Calculated properties

Compound  Symmetry  Theory  Average volume per atom [Å³ per atom]
HfTiSe4  P2/m  optB88-vdW  24